DFT results

AlPd4Ac [Cmmm] | r2SCAN | electrons per atom (filled shells, Ac 6d) 2.0 | band centre from the Fermi level (filled shells, Ac 6d) -3.14 eV | electrons per atom (filled shells, Ac 5f) 0.5 | band centre from the Fermi level (filled shells, Ac 5f) -2.91 eV | electrons per atom (filled shells, Pd 4d) 9.3 | band centre from the Fermi level (filled shells, Pd 4d) -3.11 eV
CuPd3Ca3 [Cmcm] | r2SCAN | electrons per atom (filled shells, Pd 4d) 9.6 | band centre from the Fermi level (filled shells, Pd 4d) -2.93 eV | electrons per atom (filled shells, Cu 3d) 9.8 | band centre from the Fermi level (filled shells, Cu 3d) -2.46 eV
Ca5Sb4 [Cmce] | r²SCAN+rVV10 | electrons per atom (filled shells, Sb 5s) 1.8 | band centre from the valence band top (filled shells, Sb 5s) -8.95 eV | electrons per atom (filled shells, Sb 5p) 4.7 | band centre from the valence band top (filled shells, Sb 5p) -2.10 eV
TaRhAuZn [P4mm] | r2SCAN | electrons per atom (filled shells, Zn 3d) 10 | band centre from the Fermi level (filled shells, Zn 3d) -7.47 eV
vanadocene (C10H10V) | r²SCAN+rVV10 | electrons per atom (filled shells, V 3d) 3.7 | band centre from the valence band top (filled shells, V 3d) -0.71 eV | electrons per atom (filled shells, C 2p) 3.1 | band centre from the valence band top (filled shells, C 2p) -5.88 eV | electrons per atom (filled shells, H 1s) 0.7 | band centre from the valence band top (filled shells, H 1s) -7.35 eV
C8H7Br2NO [P21/c] | r²SCAN+rVV10 | electrons per atom (filled shells, N 2p) 4.0 | band centre from the valence band top (filled shells, N 2p) -5.95 eV | electrons per atom (filled shells, Br 4p) 5.0 | band centre from the valence band top (filled shells, Br 4p) -3.21 eV
Ca2Mn2As2N [I4/mmm] | r2SCAN | electrons per atom (filled shells, Mn 3d) 5.4 | band centre from the Fermi level (filled shells, Mn 3d) -3.23 eV | electrons per atom (filled shells, As 4s) 1.8 | band centre from the Fermi level (filled shells, As 4s) -10.63 eV | electrons per atom (filled shells, As 4p) 4.6 | band centre from the Fermi level (filled shells, As 4p) -2.40 eV
Bi2AgSe3Cl [P21/m] | r²SCAN+rVV10 | electrons per atom (filled shells, Ag 4d) 9.9 | band centre from the valence band top (filled shells, Ag 4d) -3.49 eV | electrons per atom (filled shells, Bi 6s) 2.0 | band centre from the valence band top (filled shells, Bi 6s) -10.48 eV | electrons per atom (filled shells, Bi 6p) 2.3 | electrons per atom (filled shells, Se 4p) 4.6
CaMnFeF6 [P42nm] | r²SCAN+U | electrons per atom (filled shells, Mn 3d) 5.1 | band centre from the valence band top (filled shells, Mn 3d) -2.68 eV | electrons per atom (filled shells, Fe 3d) 6.1 | band centre from the valence band top (filled shells, Fe 3d) -3.36 eV | electrons per atom (filled shells, F 2p) 5.8 | band centre from the valence band top (filled shells, F 2p) -5.20 eV
Y3Ag8 [C2/m] | r2SCAN | electrons per atom (filled shells, Y 4d) 2.3 | band centre from the Fermi level (filled shells, Y 4d) -2.38 eV | electrons per atom (filled shells, Ag 4d) 9.8 | band centre from the Fermi level (filled shells, Ag 4d) -5.17 eV
KSb2O8P [C2/c] | r2SCAN | electrons per atom (filled shells, P 3p) 1.1 | band centre from the valence band top (filled shells, P 3p) -5.50 eV | electrons per atom (filled shells, O 2p) 5.1 | band centre from the valence band top (filled shells, O 2p) -2.48 eV
C16H14F6N4O6S2Te2 [P-1] | r²SCAN+rVV10 | electrons per atom (filled shells, C 2p) 2.6 | band centre from the valence band top (filled shells, C 2p) -5.12 eV | electrons per atom (filled shells, H 1s) 0.7 | band centre from the valence band top (filled shells, H 1s) -5.37 eV | electrons per atom (filled shells, O 2p) 4.8 | band centre from the valence band top (filled shells, O 2p) -3.11 eV
NaCuGa2Se4 [I-4] | r2SCAN | electrons per atom (filled shells, Cu 3d) 9.8 | band centre from the valence band top (filled shells, Cu 3d) -1.24 eV | electrons per atom (filled shells, Ga 4s) 1.0 | band centre from the valence band top (filled shells, Ga 4s) -7.48 eV | electrons per atom (filled shells, Ga 4p) 1.7 | electrons per atom (filled shells, Se 4p) 4.7
Ca2SnGe [Amm2] | r2SCAN | electrons per atom (filled shells, Sn 5s) 1.6 | band centre from the Fermi level (filled shells, Sn 5s) -7.71 eV | electrons per atom (filled shells, Sn 5p) 3.5 | band centre from the Fermi level (filled shells, Sn 5p) -2.51 eV | electrons per atom (filled shells, Ge 4s) 1.6 | band centre from the Fermi level (filled shells, Ge 4s) -8.57 eV
La2Ru [Pnma] | r2SCAN | electrons per atom (filled shells, La 5d) 2.2 | band centre from the Fermi level (filled shells, La 5d) -1.74 eV | electrons per atom (filled shells, La 4f) 0.2 | band centre from the Fermi level (filled shells, La 4f) -1.77 eV | electrons per atom (filled shells, Ru 4d) 7.3 | band centre from the Fermi level (filled shells, Ru 4d) -2.02 eV
Rb2UCl4F2 [C2/m] | r²SCAN+U | electrons per atom (filled shells, Rb 4p) 6.0 | band centre from the valence band top (filled shells, Rb 4p) -10.13 eV | electrons per atom (filled shells, U 6d) 1.4 | band centre from the valence band top (filled shells, U 6d) -4.13 eV | electrons per atom (filled shells, U 5f) 2.7 | band centre from the valence band top (filled shells, U 5f) -1.06 eV